DFT results

* Rb2FeF6 (I4/mmm): hybrid DFT (HSE06) highest magnetic moment on any atom 1.73 μ_B, magnetic polarization J 0.00 T, energy of the lowest non-ferromagnetic order relative to the ferromagnetic state 0.0 meV per magnetic atom
* Na5Fe3Ru2O10 (C2/m, No. 12): DFT (r2SCAN) (remark: the magnetic order is undecided) highest magnetic moment on any atom 3.89 μ_B, magnetic polarization J 0.00 T, abs(P(EF)) 0.0 %, energy of the lowest non-ferromagnetic order relative to the ferromagnetic state -1 meV per magnetic atom
* Cu2NiGaO6 (R3, No. 146): r²SCAN+U (remark: the magnetic order is undecided) highest magnetic moment on any atom 1.24 μ_B, magnetic polarization J 0.12 T, abs(P(EF)) 100 %
* CsKFe2S4 (Cmc2_1, No. 36): DFT (r2SCAN) highest magnetic moment on any atom 3.27 μ_B, magnetic polarization J 0.00 T, energy of the lowest non-ferromagnetic order relative to the ferromagnetic state -601 meV per magnetic atom
* YbLu2Te4 (Cmmm, No. 65): r²SCAN+rVV10 (remark: the magnetic order is undecided) highest magnetic moment on any atom 0.27 μ_B, magnetic polarization J 0.01 T, abs(P(EF)) 81 %, energy of the lowest non-ferromagnetic order relative to the ferromagnetic state 0.1 meV per magnetic atom
* UHf2Hg2 (I4/mmm, No. 139): DFT (r2SCAN) highest magnetic moment on any atom 2.22 μ_B, magnetic polarization J 0.00 T, abs(P(EF)) 0.0 %, energy of the lowest non-ferromagnetic order relative to the ferromagnetic state -38 meV per magnetic atom
* UMnSbN (P4/nmm, No. 129): DFT (r2SCAN) highest magnetic moment on any atom 3.95 μ_B, magnetic polarization J 0.00 T, abs(P(EF)) 0.0 %, energy of the lowest non-ferromagnetic order relative to the ferromagnetic state -129 meV per magnetic atom
* GdSb2O4Cl (P4/mmm, No. 123): r²SCAN+rVV10 highest magnetic moment on any atom 6.88 μ_B, magnetic polarization J 0.00 T, energy of the lowest non-ferromagnetic order relative to the ferromagnetic state -2 meV per magnetic atom
* Mn4O3(AsO4)2 (P-1, No. 2): r²SCAN+U+rVV10 highest magnetic moment on any atom 3.32 μ_B, magnetic polarization J 0.00 T, energy of the lowest non-ferromagnetic order relative to the ferromagnetic state -33 meV per magnetic atom
* Mn4Ni3CuSb4 (P-43m): DFT (r2SCAN) highest magnetic moment on any atom 3.98 μ_B, magnetic polarization J 0.95 T, abs(P(EF)) 73 %, energy of the lowest non-ferromagnetic order relative to the ferromagnetic state 105 meV per magnetic atom
* LiRuGe (P4/nmm, No. 129): DFT (r2SCAN) (remark: the magnetic order is undecided) highest magnetic moment on any atom 0.86 μ_B, magnetic polarization J 0.19 T, abs(P(EF)) 36 %, energy of the lowest non-ferromagnetic order relative to the ferromagnetic state 0.0 meV per magnetic atom
* Mn2CrBrCl5 (Pmn2_1, No. 31): r²SCAN+U highest magnetic moment on any atom 4.45 μ_B, magnetic polarization J 0.00 T, energy of the lowest non-ferromagnetic order relative to the ferromagnetic state -20 meV per magnetic atom
* CsCrF3 (I4/mcm, No. 140): r²SCAN+rVV10 highest magnetic moment on any atom 3.06 μ_B, magnetic polarization J 0.00 T, energy of the lowest non-ferromagnetic order relative to the ferromagnetic state -9 meV per magnetic atom
* YCo2 (I4_1/amd, No. 141): DFT (r2SCAN) highest magnetic moment on any atom 1.50 μ_B, magnetic polarization J 0.50 T, abs(P(EF)) 38 %, energy of the lowest non-ferromagnetic order relative to the ferromagnetic state 25.9 meV per magnetic atom; vs experiment: YCo2 (amorphous): saturation moment per atom 1.07 μB (approximate, moment per Co atom)
* ZnMn3O4 (P-1): r²SCAN+U highest magnetic moment on any atom 4.02 μ_B, magnetic polarization J 0.00 T, energy of the lowest non-ferromagnetic order relative to the ferromagnetic state -100 meV per magnetic atom
* Cr2MnN (C222_1, No. 20): DFT (r2SCAN) highest magnetic moment on any atom 3.11 μ_B, magnetic polarization J 0.00 T, abs(P(EF)) 0.0 %, energy of the lowest non-ferromagnetic order relative to the ferromagnetic state -193 meV per magnetic atom
* Cr3Ru5As4 (Pm, No. 6): DFT (PBE) highest magnetic moment on any atom 2.84 μ_B, magnetic polarization J 0.14 T, abs(P(EF)) 71 %, energy of the lowest non-ferromagnetic order relative to the ferromagnetic state -113 meV per magnetic atom
* Cu2VO3(PO4) (Cm, No. 8): DFT (r2SCAN) highest magnetic moment on any atom 0.68 μ_B, magnetic polarization J 0.00 T, energy of the lowest non-ferromagnetic order relative to the ferromagnetic state -9.2 meV per magnetic atom